La2Se3 (lanthanum(III) selenide) (R-3m, no. 166) by PBE+D3(BJ) -> unit cell volume (hexagonal axes) 478.5 Å³, number of atoms in the cell 15, volume per atom 31.90 Å³
PbCu2GeCl6 (R-3, no. 148) by MACE-MPA-0 (machine-learned potential) -> unit cell volume (hexagonal axes) 818.2 Å³, number of atoms in the cell 30
InCuNiCo (F-43m, no. 216) by MACE-MPA-0 (machine-learned potential) -> unit cell volume 216.1 Å³, number of formula units Z 4, volume per atom 13.51 Å³
C8H8O2S2 (P-1, no. 2) by r²SCAN+rVV10 -> unit cell volume 200.4 Å³, number of formula units Z 1
NiO (nickel oxide) (Cmcm, no. 63) by r2SCAN meta-GGA -> unit cell volume (8 atoms) 73.19 Å³
Fe2Cs8O7 (P21/c, no. 14) by r²SCAN+U -> unit cell volume 840.1 Å³, number of formula units Z 2
H8P2ClF (F-43m, no. 216) by WC -> unit cell volume (48 atoms) 497.0 Å³
Sc2Rh4TlAl (P4/mmm) by GGA-PBEsol -> unit cell volume (8 atoms) 124.1 Å³, volume per atom 15.51 Å³
PrCrO3 (R-3c) by GGA-PBEsol -> unit cell volume (hexagonal axes) 335.5 Å³, number of atoms in the cell 30, volume per atom 11.18 Å³
PtRh2CoAl4 (C2/m) by SG4 -> unit cell volume 208.3 Å³, number of formula units Z 2, volume per atom 13.02 Å³
TaPaO5 (C2/c, no. 15) by r²SCAN+rVV10 -> unit cell volume (28 atoms) 394.5 Å³
Zr2Hf (P-62m, no. 189) by r2SCAN meta-GGA -> unit cell volume (Z = 2) 138.7 Å³